According to OFR2, Pb4Rh2Au2CN (#139) (remark: doubtful: it includes the strain energy of another functional's geometry) has an E_form of 0.4 eV per atom. According to r2SCAN+rVV10, Al2P4S13 (#2) has an elastic constant C24 of -10.1 GPa, an elastic constant C25 of 0.0 GPa, an elastic constant C26 of 9.1 GPa, an elastic constant C34 of -1.4 GPa, an elastic constant C35 of 9.3 GPa and an elastic constant C36 of -5.2 GPa.